Simulation summary

rock-salt scandium mononitride, V_{Sc} | r2SCAN with HSE06 band edges (remark: further charges may be stable) | ZPL energy for hole capture by the +2 charge state 0.60 eV | Franck–Condon shift for hole capture at charge +2 1.21 eV
Pm-3m YZn(110) on I4/mmm NbGa3(112) | r2SCAN+rVV10 | ideal work of separation (W_sep) 2.71 J/m² | shortest interfacial contact distance 2.52 Å | Φ(YZn) − Φ(NbGa3) -0.57 eV